Simulation summary

[DFT (PBEsol)] NiCoFe14 [No. 139]: unit cell volume = 351.5 Å³, number of formula units Z = 2
[PET-OMAD-S (machine-learned potential)] Al4P2BiSb [No. 25]: unit cell volume (Z = 1) = 199.5 Å³
[GFN1-xTB (tight binding)] Ga2Al2As3Bi [No. 8]: unit cell volume (Z = 2) = 420.1 Å³
[r2SCAN meta-GGA] In2K [No. 74]: unit cell volume = 383.1 Å³, number of atoms in the cell = 12
[HSE06 hybrid DFT] V2ZrC2 [No. 71]: unit cell volume (10 atoms) = 120.7 Å³
[r2SCAN meta-GGA] Pd6SnSbTe [I4mm]: unit cell volume (18 atoms) = 337.9 Å³, volume per atom = 18.77 Å³
[MS0] AlMo6Si [No. 123]: unit cell volume = 120.6 Å³, number of atoms in the cell = 8
[PET-MAD-S 1.6+D3(BJ) (machine-learned potential)] TlAlPAs [P3m1]: unit cell volume (4 atoms) = 99.27 Å³
[r2SCAN+U] Al2CuO4 [No. 74]: unit cell volume (28 atoms) = 262.9 Å³
[HSE06 hybrid DFT] In2La2Ca2N [No. 139]: unit cell volume (Z = 2) = 422.0 Å³
[r2SCAN meta-GGA] Rb2Ag2Zn [R-3m]: unit cell volume (hexagonal axes, 15 atoms) = 609.5 Å³
[r2SCAN+rVV10] Pb4SeSTe2 [No. 123]: unit cell volume = 248.9 Å³, number of formula units Z = 1
[r2SCAN meta-GGA] GaCd4MgLi7Ge3O16 [No. 1]: unit cell volume (32 atoms) = 377.3 Å³
[r2SCAN meta-GGA] Ti3Ni2 [P4/mmm]: unit cell volume (10 atoms) = 140.9 Å³, volume per atom = 14.09 Å³
[DFT (PBEsol)] WVTaSi6 [No. 42]: unit cell volume (Z = 4) = 484.8 Å³
[r2SCAN meta-GGA] Fe3Pd8 [I4/mmm]: unit cell volume (Z = 2) = 314.4 Å³